First-principles data

Within DFT (LDA), MgZnGa (space group P63/mmc) is found to have a volume of the conventional unit cell (Z = 2) of 98.85 Å³.
Within DFT (r2SCAN), Ca2Cu2SiGe (space group P-6m2) (remark: doubtful: it relaxed to a cell whose proportions differ from the given one's by over 8%) is found to have a volume of the conventional unit cell of 123.0 Å³, a number of atoms in the cell of 6 and a volume per atom of 20.51 Å³.
Within PET-OMat-S (machine-learned potential), V3MoO6 (space group R3) is found to have a volume of the conventional unit cell (hexagonal axes, Z = 3) of 335.6 Å³.
Pd9AgAu2 intermetallic (space group P-3m1) was studied in EAM (force field), where its volume of the conventional unit cell equals 182.9 Å³ and its number of formula units Z equals 1.
Ba3HfZrTiO9 (space group P3m1) was studied in MACE-MPA-0 (machine-learned potential), where its volume of the conventional unit cell equals 216.6 Å³ and its number of formula units Z equals 1.
ordered W0.25Mo0.75N (space group P-6m2) was studied in PET-OMAD-S (machine-learned potential), where its volume of the conventional unit cell equals 79.05 Å³ and its number of atoms in the cell equals 8.
CuGaF4 (space group Cmmm) was studied in SevenNet-l3i5 (machine-learned potential), where its volume of the conventional unit cell (12 atoms) equals 154.1 Å³.
Ag4TiSiTe6 (space group Cm) was studied in SevenNet-0 (machine-learned potential), where its volume of the conventional unit cell equals 766.8 Å³ and its number of formula units Z equals 2.
Within DFT (r2SCAN), Na2CoFe2O5 (space group P21) is found to have a volume of the conventional unit cell of 259.2 Å³, a number of atoms in the cell of 20 and a volume per atom of 12.96 Å³.
Within vdW-DF3-opt2, Sc3SnO (scandium tin oxide) (space group Pm-3m) is found to have a volume of the conventional unit cell (5 atoms) of 85.92 Å³.
Within r2SCAN+U, FePdF6 (iron palladium fluoride) (space group P-1) is found to have a volume of the conventional unit cell (Z = 2) of 204.0 Å³.
Within DFT (r2SCAN), ZnBe2N2 (zinc beryllium nitride) (space group P42/nmc) is found to have a volume of the conventional unit cell of 84.00 Å³ and a number of atoms in the cell of 10.
Cd7S5SeTe (space group R3m) was studied in DFT (r2SCAN), where its volume of the conventional unit cell (hexagonal axes) equals 916.3 Å³ and its number of formula units Z equals 3.
Within DFT (r2SCAN), Ni5AlSe (nickel aluminum selenide) (space group P4/mmm) is found to have a volume of the conventional unit cell (Z = 1) of 85.19 Å³.
HfSi2N4 (space group Pm) was studied in DFT (PBE), where its volume of the conventional unit cell (14 atoms) equals 175.5 Å³ and its volume per atom equals 12.53 Å³.
titanium(IV) oxide (space group C2) was studied in CHGNet 0.3.0 (machine-learned potential), where its volume of the conventional unit cell (Z = 8) equals 610.0 Å³.
Rb4ZnP2 (rubidium zinc phosphide) (space group R-3m) was studied in BEEF-vdW, where its volume of the conventional unit cell (hexagonal axes, 21 atoms) equals 847.9 Å³ and its volume per atom equals 40.38 Å³.
La3LuO4Cl4 (space group I4mm) was studied in DFT (PBE), where its volume of the conventional unit cell (Z = 2) equals 460.5 Å³.
TaV4S8 (tantalum vanadium sulfide) (space group C2/m) was studied in DFT (r2SCAN), where its volume of the conventional unit cell (26 atoms) equals 465.8 Å³.
Au2InSb (gold indium antimonide) (space group P21/m) was studied in PET-OMat-S (machine-learned potential), where its volume of the conventional unit cell equals 184.6 Å³ and its number of formula units Z equals 2.
Within DFT (PBE), Ga2Al3BN6 (space group P3m1) is found to have a volume of the conventional unit cell of 123.3 Å³ and a number of atoms in the cell of 12.
Ta2Au intermetallic (space group P42/mnm) was studied in DFT (r2SCAN), where its volume of the conventional unit cell equals 525.9 Å³, its number of atoms in the cell equals 30 and its volume per atom equals 17.53 Å³.
LiCu6O8F (space group R3m) was studied in DFT (r2SCAN), where its volume of the conventional unit cell (hexagonal axes) equals 523.7 Å³ and its number of atoms in the cell equals 48.
trinickel bis(orthophosphate) (space group P21/c) was studied in r2SCAN+U, where its volume of the conventional unit cell equals 566.3 Å³ and its number of atoms in the cell equals 52.